When orthorhombic YAgHg in No. 47 is calculated with r²SCAN+rVV10, the magnetic moment per formula unit is 0.00 μB.
We ran DFT (r2SCAN) on tetragonal AlPaO4 in No. 141 and found that its magnetic moment per formula unit is 0.00 μB.
When monoclinic YMgZr3N5 in No. 12 is calculated with DFT (PBEsol), the magnetic moment per formula unit is 0.00 μB.
When inverse Heusler Fe2RhGe is calculated with DFT (PBE), the magnetic moment per formula unit is 5.03 μB.
We ran DFT (r2SCAN) on monoclinic LaBe2H7 in No. 4 and found that its magnetic moment per formula unit is 0.00 μB.
When tetragonal CeOs4B4 in No. 137 is calculated with DFT (r2SCAN), the magnetic moment per formula unit is 0.00 μB.
When hexagonal Pt2Si2Sb in No. 194 is calculated with DFT (r2SCAN), the magnetic moment per formula unit is 0.00 μB.
We ran DFT (r2SCAN) on Ce3AlS6 in Cmc21 and found that its magnetic moment per formula unit is 3.0 μB.
When cubic DyH2 is calculated with DFT (r2SCAN) (remark: 4f moments left out), the magnetic moment per formula unit is 0.00 μB.
When triclinic NaCa8SmTi10Si10O50 in No. 1 is calculated with DFT (r2SCAN) (remark: 4f moments left out), the magnetic moment per formula unit is 0.00 μB.
We ran DFT (PBEsol) on monoclinic Ca2Ge3O8 in No. 12 and found that its magnetic moment per formula unit is 0.00 μB.
When cubic ZrV3Ru4 in No. 229 is calculated with DFT (r2SCAN) (remark: another spin order may be lower), the magnetic moment per formula unit is 2.64 μB.
When KY5Ag4O10 in P-3m1 is calculated with DFT (r2SCAN), the magnetic moment per formula unit is 0.00 μB.
We ran DFT (r2SCAN) on monoclinic CsHTe·H2O in No. 8 and found that its magnetic moment per formula unit is 0.00 μB.
When TlInSe2 in Cm is calculated with rev-vdW-DF2, the magnetic moment per formula unit is 0.00 μB.
We ran DFT (PBEsol) on NbMoSi in Fmmm and found that its magnetic moment per formula unit is 0.00 μB.